1. lithium peroxide (Li2O2) (P6̄m2, #187): r2SCAN, harmonic ratio of the lowest phonon gap's upper edge to its lower (1 if there is no gap) by r2SCAN 1.17, zero-point energy by r2SCAN 74.6 meV per atom, vibrational entropy at 298 K by r2SCAN 61.2 J/(mol K) [expt.: Li2O2 (P63/mmc): standard entropy 56.48 J/(mol K) (298 K)]
2. KGa₃ (I4̄m2, #119), element: K: r2SCAN, harmonic ratio of the lowest phonon gap's upper edge to its lower (1 if there is no gap) by r2SCAN 1.11, zero-point energy by r2SCAN 24.1 meV per atom, vibrational entropy at 298 K by r2SCAN 159.6 J/(mol K), mean frequency of K's vibrations by r2SCAN 98 cm⁻¹, mean force constant of K by r2SCAN 24 N/m
3. Sc₂TiN₃ (C2/m, #12), element: Ti: r2SCAN, harmonic ratio of the lowest phonon gap's upper edge to its lower (1 if there is no gap) by r2SCAN 1, zero-point energy by r2SCAN 73.0 meV per atom, vibrational entropy at 298 K by r2SCAN 87.0 J/(mol K), mean frequency of Ti's vibrations by r2SCAN 253 cm⁻¹, mean force constant of Ti by r2SCAN 199 N/m, root-mean-square displacement of Ti along one axis at 0 K by r2SCAN 0.0393 Å
4. Sc₂ZnN (Cmcm, #63), element: Zn: r2SCAN, harmonic ratio of the lowest phonon gap's upper edge to its lower (1 if there is no gap) by r2SCAN 1.16, zero-point energy by r2SCAN 49.7 meV per atom, vibrational entropy at 298 K by r2SCAN 96.4 J/(mol K), mean frequency of Zn's vibrations by r2SCAN 134 cm⁻¹, mean force constant of Zn by r2SCAN 78 N/m, root-mean-square displacement of Zn along one axis at 0 K by r2SCAN 0.0473 Å
5. CaCuO3 (Pnma): r2SCAN, harmonic ratio of the lowest phonon gap's upper edge to its lower (1 if there is no gap) by r2SCAN 1, zero-point energy by r2SCAN 56.6 meV per atom, vibrational entropy at 298 K by r2SCAN 103.5 J/(mol K), harmonic heat capacity per volume at 298 K by r2SCAN 3.26 MJ/(m³·K)
6. ThZrBi (I4/mmm, #139): r2SCAN+rVV10, harmonic ratio of the lowest phonon gap's upper edge to its lower (1 if there is no gap) by r2SCAN 1, zero-point energy by r2SCAN 20.6 meV per atom, vibrational entropy at 298 K by r2SCAN 129.3 J/(mol K)
7. Hf2Ti3GeO12 (P-1): r2SCAN, harmonic ratio of the lowest phonon gap's upper edge to its lower (1 if there is no gap) by r2SCAN 1, zero-point energy by r2SCAN 74.0 meV per atom, vibrational entropy at 298 K by r2SCAN 299 J/(mol K)
8. magnesium sulfide (MgS) (I4/mcm, #140): r2SCAN, harmonic ratio of the lowest phonon gap's upper edge to its lower (1 if there is no gap) by r2SCAN 1, zero-point energy by r2SCAN 43.1 meV per atom, vibrational entropy at 298 K by r2SCAN 51.8 J/(mol K) [expt.: MgS (niningerite, Fm-3m): standard entropy 50.3 J/(mol K) (298.15 K)]
9. YZr₂N₃ (P3̄m1, #164): r2SCAN, harmonic ratio of the lowest phonon gap's upper edge to its lower (1 if there is no gap) by r2SCAN 1.57, zero-point energy by r2SCAN 60.2 meV per atom, vibrational entropy at 298 K by r2SCAN 116.4 J/(mol K)
10. Ti₃NbN₄ (I4/mmm, #139): r2SCAN, harmonic ratio of the lowest phonon gap's upper edge to its lower (1 if there is no gap) by r2SCAN 1.73, zero-point energy by r2SCAN 68.3 meV per atom, vibrational entropy at 298 K by r2SCAN 137.6 J/(mol K)
11. AgScS₂ (R3m, #160), element: Ag: r2SCAN+rVV10, harmonic ratio of the lowest phonon gap's upper edge to its lower (1 if there is no gap) by r2SCAN 1, zero-point energy by r2SCAN 35.4 meV per atom, vibrational entropy at 298 K by r2SCAN 139.6 J/(mol K), mean frequency of Ag's vibrations by r2SCAN 61 cm⁻¹, mean force constant of Ag by r2SCAN 46 N/m, root-mean-square displacement of Ag along one axis at 0 K by r2SCAN 0.0664 Å
12. Ba₃Ta₂O₇ (I4/mmm, #139): r2SCAN+rVV10, harmonic ratio of the lowest phonon gap's upper edge to its lower (1 if there is no gap) by r2SCAN 1.13, zero-point energy by r2SCAN 53.4 meV per atom, vibrational entropy at 298 K by r2SCAN 293 J/(mol K)
13. Ti₅C₃O₂ (C2/m, #12): r2SCAN, harmonic ratio of the lowest phonon gap's upper edge to its lower (1 if there is no gap) by r2SCAN 1.15, zero-point energy by r2SCAN 73.7 meV per atom, vibrational entropy at 298 K by r2SCAN 151 J/(mol K)
14. CsLa2Ir2Si7 (Cmcm): r2SCAN, harmonic ratio of the lowest phonon gap's upper edge to its lower (1 if there is no gap) by r2SCAN 1, zero-point energy by r2SCAN 36.9 meV per atom, vibrational entropy at 298 K by r2SCAN 373 J/(mol K)
15. Nb₄N₅ (I4/m, #87): r2SCAN, harmonic ratio of the lowest phonon gap's upper edge to its lower (1 if there is no gap) by r2SCAN 1.19, zero-point energy by r2SCAN 69.9 meV per atom, vibrational entropy at 298 K by r2SCAN 160.2 J/(mol K)
16. Ca₃Mo₂O₇ (Cmc2₁, #36), element: O: harmonic phonons (r2SCAN, with PBEsol+U's Born charges) ratio of the lowest phonon gap's upper edge to its lower (1 if there is no gap) by r2SCAN 1.01, zero-point energy by r2SCAN 60.3 meV per atom, vibrational entropy at 298 K by r2SCAN 239 J/(mol K), harmonic heat capacity at 298 K by r2SCAN 240 J/(mol K), mean frequency of O's vibrations by r2SCAN 396 cm⁻¹, mean force constant of O by r2SCAN 169 N/m
17. HfGaSb (Fdd2, #43), element: Sb: r2SCAN+rVV10, harmonic ratio of the lowest phonon gap's upper edge to its lower (1 if there is no gap) by r2SCAN 1, zero-point energy by r2SCAN 24.4 meV per atom, vibrational entropy at 298 K by r2SCAN 114.3 J/(mol K), mean frequency of Sb's vibrations by r2SCAN 135 cm⁻¹, mean force constant of Sb by r2SCAN 144 N/m, root-mean-square displacement of Sb along one axis at 0 K by r2SCAN 0.0341 Å
18. Zn₄Ga₂O₇ (P6₃/mmc, #194): r2SCAN, harmonic ratio of the lowest phonon gap's upper edge to its lower (1 if there is no gap) by r2SCAN 1.03, zero-point energy by r2SCAN 63.5 meV per atom, vibrational entropy at 298 K by r2SCAN 264 J/(mol K)
19. Hf12TlPbGe4C6 (P-6): r2SCAN, harmonic ratio of the lowest phonon gap's upper edge to its lower (1 if there is no gap) by r2SCAN 1.16, zero-point energy by r2SCAN 45.6 meV per atom, vibrational entropy at 298 K by r2SCAN 718 J/(mol K)
20. Ti₄N₅ (I4/m, #87): r2SCAN, harmonic ratio of the lowest phonon gap's upper edge to its lower (1 if there is no gap) by r2SCAN 1, zero-point energy by r2SCAN 75.7 meV per atom, vibrational entropy at 298 K by r2SCAN 136.8 J/(mol K)
21. strontium carbide (SrC2) (R3̄m, #166): r2SCAN, harmonic ratio of the lowest phonon gap's upper edge to its lower (1 if there is no gap) by r2SCAN 5.43, zero-point energy by r2SCAN 71.6 meV per atom, vibrational entropy at 298 K by r2SCAN 82.2 J/(mol K)
22. Pb₃TiO₅ (P2₁/m, #11): r2SCAN+rVV10, harmonic ratio of the lowest phonon gap's upper edge to its lower (1 if there is no gap) by r2SCAN 1.1, zero-point energy by r2SCAN 50.9 meV per atom, vibrational entropy at 298 K by r2SCAN 253.8 J/(mol K)
23. Ba₃Hf₂O₇ (I4/mmm, #139): r2SCAN, harmonic ratio of the lowest phonon gap's upper edge to its lower (1 if there is no gap) by r2SCAN 1.03, zero-point energy by r2SCAN 49.1 meV per atom, vibrational entropy at 298 K by r2SCAN 324 J/(mol K)
24. MgZr₂H₆ (R3̄m, #166), element: H: r2SCAN, harmonic ratio of the lowest phonon gap's upper edge to its lower (1 if there is no gap) by r2SCAN 2.29, zero-point energy by r2SCAN 149.6 meV per atom, vibrational entropy at 298 K by r2SCAN 96.3 J/(mol K), mean frequency of H's vibrations by r2SCAN 1111 cm⁻¹, mean force constant of H by r2SCAN 76 N/m, root-mean-square displacement of H along one axis at 0 K by r2SCAN 0.127 Å
25. Bi₂TiO₅ (Cmc2₁, #36): r2SCAN, harmonic ratio of the lowest phonon gap's upper edge to its lower (1 if there is no gap) by r2SCAN 1.1, zero-point energy by r2SCAN 56.9 meV per atom, vibrational entropy at 298 K by r2SCAN 206.4 J/(mol K)
26. Cu₃Sn (P6₃/mmc, #194): r2SCAN, harmonic ratio of the lowest phonon gap's upper edge to its lower (1 if there is no gap) by r2SCAN 1, zero-point energy by r2SCAN 24.7 meV per atom, vibrational entropy at 298 K by r2SCAN 153.6 J/(mol K)
27. MgZrN₂ (I4₁/amd, #141): r2SCAN, harmonic ratio of the lowest phonon gap's upper edge to its lower (1 if there is no gap) by r2SCAN 1, zero-point energy by r2SCAN 68.1 meV per atom, vibrational entropy at 298 K by r2SCAN 68.0 J/(mol K)
28. TiGeO₄ (Cmmm, #65): r2SCAN, harmonic ratio of the lowest phonon gap's upper edge to its lower (1 if there is no gap) by r2SCAN 1, zero-point energy by r2SCAN 77.6 meV per atom, vibrational entropy at 298 K by r2SCAN 88.8 J/(mol K)
29. rocksaline MgWN₂: r2SCAN+rVV10, harmonic ratio of the lowest phonon gap's upper edge to its lower (1 if there is no gap) by r2SCAN 1.21, zero-point energy by r2SCAN 83.6 meV per atom, vibrational entropy at 298 K by r2SCAN 53.6 J/(mol K)
30. CsGaTe2 (I4/mcm): r2SCAN+rVV10, harmonic ratio of the lowest phonon gap's upper edge to its lower (1 if there is no gap) by r2SCAN 1.15, zero-point energy by r2SCAN 19.1 meV per atom, vibrational entropy at 298 K by r2SCAN 188.0 J/(mol K)
31. Ti₃PdC₂ (P6₃/mmc, #194), element: Pd, at: M: r2SCAN, harmonic ratio of the lowest phonon gap's upper edge to its lower (1 if there is no gap) by r2SCAN 1.3, zero-point energy by r2SCAN 66.1 meV per atom, vibrational entropy at 298 K by r2SCAN 118.2 J/(mol K), lowest phonon at M (negative if imaginary) by r2SCAN 87 cm⁻¹, mean frequency of Pd's vibrations by r2SCAN 104 cm⁻¹, mean force constant of Pd by r2SCAN 74 N/m
32. Ni₂Sn (P6₃/mmc, #194): r2SCAN, harmonic ratio of the lowest phonon gap's upper edge to its lower (1 if there is no gap) by r2SCAN 1, zero-point energy by r2SCAN 28.1 meV per atom, vibrational entropy at 298 K by r2SCAN 109.8 J/(mol K)